- La2MoO4(SeO3)2 [P-1, triclinic]: r²SCAN C45 4.6 GPa, C46 1.9 GPa, C56 6.3 GPa